First-principles data

Compound & Symmetry & System & Method & Result \\
\hline
P42/m La2Pd2O5(100) on P63/mmc MoS2(0001) & - & - & r2SCAN+rVV10 & work of separation 0.453 J/m²; d$_{min}$ (film–substrate) 2.80 Å; interface dipole Δ -0.464 eV \\
Na2PtH6 & Fm-3m & H vacancy, in equilibrium with the phases into which the crystal would decompose & r2SCAN with HSE06 band edges & defect formation energy at the valence band maximum (q = +1) -1.35 eV; defect formation energy at the valence band maximum (q = 0) 0.98 eV; defect formation energy at the valence band maximum (q = -1) 4.84 eV \\